First-principles data

We ran r2SCAN on La5Ru3Ge2 in I213 and found that its interband imaginary permittivity ε″ at 0.5 eV is 55, its interband imaginary permittivity ε″ at 0.75 eV is 34, its interband imaginary permittivity ε″ at 1 eV is 32, its interband imaginary permittivity ε″ at 1.25 eV is 29, its interband imaginary permittivity ε″ at 1.5 eV is 26 and its interband imaginary permittivity ε″ at 2 eV is 27.
We ran r2SCAN on CoZnAs in P4/nmm and found that its interband imaginary permittivity ε″ at 3 eV is 11 and its interband imaginary permittivity ε″ at 5 eV is 11.
When La8Ga2Si in C2/m is calculated with r2SCAN, the interband imaginary permittivity ε″ at 3 eV is 12 and the interband imaginary permittivity ε″ at 5 eV is 4.9.
When Sc6As2SeS3 in C2/m is calculated with r2SCAN, the interband imaginary permittivity ε″ at 0.5 eV is 48, the interband imaginary permittivity ε″ at 0.75 eV is 14, the interband imaginary permittivity ε″ at 1 eV is 7.0, the interband imaginary permittivity ε″ at 1.25 eV is 4.6, the interband imaginary permittivity ε″ at 1.5 eV is 3.3 and the interband imaginary permittivity ε″ at 2 eV is 3.8.
We ran r2SCAN on Hf2Pt in I4/mmm and found that its interband imaginary permittivity ε″ at 3 eV is 16 and its interband imaginary permittivity ε″ at 5 eV is 10.
When HfZr2Ru5Si2 in P4/mbm is calculated with r2SCAN, the interband imaginary permittivity ε″ at 3 eV is 21 and the interband imaginary permittivity ε″ at 5 eV is 14.
When NiRhSe4 in P2/m is calculated with r²SCAN+rVV10, the interband imaginary permittivity ε″ at 0.5 eV is 48, the interband imaginary permittivity ε″ at 0.75 eV is 42, the interband imaginary permittivity ε″ at 1 eV is 35, the interband imaginary permittivity ε″ at 1.25 eV is 29, the interband imaginary permittivity ε″ at 1.5 eV is 27 and the interband imaginary permittivity ε″ at 2 eV is 21.
We ran r2SCAN on Cu2AuGaSe4 in I-42m and found that its interband imaginary permittivity ε″ at 3 eV is 3.1 and its interband imaginary permittivity ε″ at 5 eV is 7.8.
When AgZnGaAl2 in P21/m is calculated with r2SCAN, the interband imaginary permittivity ε″ at 3 eV is 9.5 and the interband imaginary permittivity ε″ at 5 eV is 2.2.
We ran r2SCAN on ZrPd6Pt2 in C2/m and found that its interband imaginary permittivity ε″ at 0.5 eV is 97, its interband imaginary permittivity ε″ at 0.75 eV is 67, its interband imaginary permittivity ε″ at 1 eV is 52, its interband imaginary permittivity ε″ at 1.25 eV is 45, its interband imaginary permittivity ε″ at 1.5 eV is 39 and its interband imaginary permittivity ε″ at 2 eV is 22.
We ran r2SCAN on Y4MgCu3 in Pmmm and found that its interband imaginary permittivity ε″ at 3 eV is 8.2 and its interband imaginary permittivity ε″ at 5 eV is 6.6.
When LaCuSn3 in Cmmm is calculated with r2SCAN, the interband imaginary permittivity ε″ at 3 eV is 15 and the interband imaginary permittivity ε″ at 5 eV is 7.7.
When CsKHg2Sb2 in P-3m1 is calculated with r²SCAN+rVV10, the interband imaginary permittivity ε″ at 0.5 eV is 11, the interband imaginary permittivity ε″ at 0.75 eV is 9.3, the interband imaginary permittivity ε″ at 1 eV is 8.1, the interband imaginary permittivity ε″ at 1.25 eV is 6.3, the interband imaginary permittivity ε″ at 1.5 eV is 5.5 and the interband imaginary permittivity ε″ at 2 eV is 9.5.
We ran r2SCAN on Th3B2C3 in P2/m and found that its interband imaginary permittivity ε″ at 3 eV is 8.5 and its interband imaginary permittivity ε″ at 5 eV is 6.5.
When InAl2Ge2 in P-3m1 is calculated with r2SCAN, the interband imaginary permittivity ε″ at 0.5 eV is 15, the interband imaginary permittivity ε″ at 0.75 eV is 13, the interband imaginary permittivity ε″ at 1 eV is 23, the interband imaginary permittivity ε″ at 1.25 eV is 31, the interband imaginary permittivity ε″ at 1.5 eV is 23 and the interband imaginary permittivity ε″ at 2 eV is 42.
When Y2Pd3CuAl4 in P-4m2 is calculated with r2SCAN, the interband imaginary permittivity ε″ at 3 eV is 4.4 and the interband imaginary permittivity ε″ at 5 eV is 7.6.